crystal, symmetry, system, functional, remark, result
triclinic CrKO3F, P1, -, r2SCAN shifted to the HSE06 gap, -, refractive index at 589 nm in a direction 51° from the b axis 1.75; refractive index at 589 nm for light polarized at 20° to a 1.87; refractive index n for 589 nm light polarised at 23° to the c axis 1.97
monoclinic Ni8Co3, C2/m, -, DFT (PBEsol), -, D(E) averaged from about 0.4 eV below to about 0.4 eV above E_F 1.267 states/eV per atom; spin polarization near E_F -67.70 %; isotropic shear modulus μ (Hill approximation) 117.2 GPa; Hill-averaged Young's modulus 301.3 GPa; max. atomic spin moment m_s 1.727 Bohr magnetons; ν_H 0.285
monoclinic IrNiO4, P2/c, -, r2SCAN+U, -, shear modulus 90.8 GPa; Young's modulus (Y) 231 GPa; Poisson ratio (ν) 0.27; theoretical density 8.46 g/cm^3; bulk modulus under hydrostatic loading 167 GPa; universal elastic anisotropy (A_U) 0.38
tetragonal GaMn2ScGe, I4mm, "double counting: fixed, kelvin: 600", r2SCAN+DMFT at 600 K with a fixed double counting, -, relative DMFT spectral weight of the magnetic ions at the poorer gap edge (taken as 0 for no gap or a gap set by a wide band) 0.00 %
KLi6SbO6, R-3m, -, r2SCAN + spin-orbit coupling, -, valence-band spin splitting Δ_v 0.00 meV; VB spin-splitting coefficient α 0.00 eV Å; SOC-induced conduction-band spin splitting 0.00 meV; CB spin-splitting coefficient α 0.00 eV Å
AlTa3S6, P6322, temperature: 300, r2SCAN meta-GGA, -, "4ph scattering rate Γ_4ph normalised by the total rate for heat-carrying modes at 300 K (BTE with r2SCAN force constants) 3.1 %; phonon mean free path at which the normalized cumulative κ_L reaches 0.5 (BTE with r2SCAN, T = 300 K) 91.2 nm"
cubic Ru3ZrB, Pm-3m, -, r2SCAN meta-GGA, -, absorption cross section per unit volume of a small sphere in water from 400 to 700 nm 4.7 μm²/μm³; absorption cross section per unit volume of a small sphere in water from 700 to 1350 nm 6.3 μm²/μm³
orthorhombic Ga8Cu3Ca3, Immm, -, r2SCAN meta-GGA, -, absorptive part of the interband relative permittivity at 0.5 eV 33; absorptive part of the interband relative permittivity at 0.75 eV 26; absorptive part of the interband relative permittivity at 1 eV 38; absorptive part of the interband relative permittivity at 1.25 eV 44; absorptive part of the interband relative permittivity at 1.5 eV 32; absorptive part of the interband relative permittivity at 2 eV 24
tetragonal Zn4CuCa2Si3, P-4m2, -, r2SCAN meta-GGA, -, principal component of the electric field gradient at the calcium site -1.25 ×10²¹ V/m²; EFG asymmetry (Ca) 0.84; abs(C_Q) for Ca 1.23 MHz; highest NQR transition frequency for Ca 0.244 MHz; principal component of the electric field gradient at the copper site -1.75 ×10²¹ V/m²; EFG asymmetry (Cu) 0.00
tetragonal Ru5Ti2SiB2, P4/mbm, -, r2SCAN meta-GGA, -, unscreened free-carrier plasma energy ħω_p 3.40 eV; minimum Drude plasma frequency over polarization directions 2.06 eV; energy of the lowest-lying plasmon 23.97 eV; α_s (opaque sample) 47 %; visible transmittance T_vis at a film thickness of 10 nm 16 %; bandwidth of hyperbolic dispersion 0.00 eV
orthorhombic PbSbO2At, Cmcm, -, r2SCAN meta-GGA, -, Sb 5p electron count per atom (filled states) 1.6; centre of gravity of the occupied Sb 5p states with respect to the top of the valence band -4.10 eV; O 2p electron count per atom (filled states) 5.0; centre of gravity of the occupied O 2p states with respect to the top of the valence band -3.88 eV; At 6p electron count per atom (filled states) 5.3; centre of gravity of the occupied At 6p states with respect to the top of the valence band -1.56 eV
monoclinic SnCo5Li4O12, C2/m, -, r2SCAN+U, -, energy separation to the next valence band of the same spin 0.01 eV
rhombohedral ZnCN2, R-3m, -, BEEF-vdW, -, absorption edge at α = 10 μm⁻¹ 3.932 eV; reflectance (589 nm) 16.56 %; n at 589 nm 2.372; extinction coefficient at 589 nm 0.000; n at 193 nm 2.014; extinction coefficient at 193 nm 1.160
rhombohedral InS, R3m, "point defect F_S, 3a site (0, 0, 0.29), most favorable growth conditions for the defect", r2SCAN+rVV10 with HSE06 band edges, further charges may be stable, defect formation energy at the valence band maximum (q = +1) 0.06 eV; defect formation energy at the valence band maximum (q = 0) 1.37 eV; defect formation energy at the valence band maximum (q = -1) 2.48 eV
Pm-3m YB6(111) on Pnma GeS(100), -, -, r2SCAN+rVV10 with HSE06 band edges, this method failed a lab check: a barrier's change between two metals on one substrate, Schottky barrier Φ_n 0.74 eV; Schottky barrier Φ_p 0.95 eV
Ta5V, Cmcm, -, r2SCAN meta-GGA, -, optical reflectivity R at 450 nm 61 %; optical reflectivity R at 550 nm 61 %; optical reflectivity R at 633 nm 60 %; optical reflectivity R at 650 nm 60 %
monoclinic AlBiCaO4, C2/m, -, HISS, -, calculated electronic band gap 5.6 eV
orthorhombic ZnRuCa(011) surface, Imma, "Zn termination above Ca and, on the other side, Ca termination above Ru2Zn", r2SCAN meta-GGA, -, surface energy averaged over both terminations 1.04 J/m2; average tensile surface stress (τ_11 + τ_22)/2 2.5 N/m
cubic SnAgSc2, Fm-3m, -, r2SCAN meta-GGA, -, mean Bader basin volume V_Bader of Sc 12.8 Å³; mean Bader basin volume V_Bader of Ag 25.8 Å³; mean Bader basin volume V_Bader of Sn 33.1 Å³
GaSb0.378As0.622, F-43m, random alloy, r2SCAN+rVV10, -, avg. NN spacing (Ga–Sb) 2.61 Å; avg. NN spacing (Ga–As) 2.47 Å
CuAl2AsSe2, I-4m2, electrons, r2SCAN + spin-orbit coupling, -, 300 K Seebeck coefficient when doped to 1e+18 carriers per cubic centimeter -306 μV K⁻¹; 300 K Seebeck coefficient when doped to 1e+19 carriers per cubic centimeter -134 μV K⁻¹; 300 K Seebeck coefficient when doped to 1e+20 carriers per cubic centimeter -54 μV K⁻¹
trigonal HoCaKBr6, P-31c, -, r2SCAN+rVV10 shifted to the HSE06 gap, -, RI (long-wavelength limit) 1.74; ε_inf 3.03; n at 589 nm 1.77; Δn(λ → ∞) 0.011; refractive-index anisotropy at 589 nm 0.012; Abbe number V_d 33
BaSi2, P4332, (211) surface, r2SCAN meta-GGA, -, surface formation energy 0.8 J/m2
hexagonal CuNiBa2Sb2, P-6m2, -, r2SCAN+rVV10, -, abs(C_Q) for Cu 41.5 MHz; highest NQR transition frequency for Cu 20.7 MHz